Computed values

RhCo2 [P-3m1] by SevenNet-0 (machine-learned potential) => cell volume V (6 atoms) 72.61 Å³
Cr3AlB4 [Pmmm] by PET-OMat-S (machine-learned potential) => volume of the unit cell (8 atoms) 69.78 Å³
SrPd3Al2 [Cmcm] by r2SCAN => cell volume 468.5 Å³, number of atoms in the cell 24
KHgPd2F8 [P-1] by r2SCAN => cell volume V 183.7 Å³, number of atoms in the cell 12
LiMgAlF6 [P4_2nm] by r2SCAN => volume of the unit cell (18 atoms) 179.8 Å³
V3Ir2 [P4/mmm] by PET-OMat-S (machine-learned potential) => conventional cell volume 138.0 Å³, number of atoms in the cell 10
Fe2PN3 [Cmc2_1] by r2SCAN => volume of the conventional unit cell (Z = 4) 249.4 Å³, volume per atom 10.39 Å³
SrCuP [P6_3/mmc] by r2SCAN => conventional cell volume (Z = 2) 124.2 Å³, volume per atom 20.69 Å³
L21 Co2TiAl by r2SCAN => unit cell volume (16 atoms) 198.2 Å³
LaSi2NbO8 [I-4m2] by r2SCAN => cell volume (24 atoms) 284.6 Å³
Cd3Mg3S4Se2 [P3m1] by PBE => volume of the unit cell 309.7 Å³, number of atoms in the cell 12
fluorosulfonyl azide [Cc] by LDA => unit cell volume (Z = 4) 362.9 Å³, volume per atom 12.96 Å³
ZrGeTe3 [Pnma] by r2SCAN => unit cell volume 671.6 Å³, number of atoms in the cell 20
Tc2P3 [C2/m] by PBEsol => unit cell volume 280.1 Å³, number of formula units Z 4
RbKAu2C4 [P-4m2] by LDA => conventional cell volume 185.7 Å³, number of formula units Z 1, volume per atom 23.22 Å³
Li2Pt [P6/mmm] by r2SCAN => conventional cell volume 39.96 Å³, number of formula units Z 1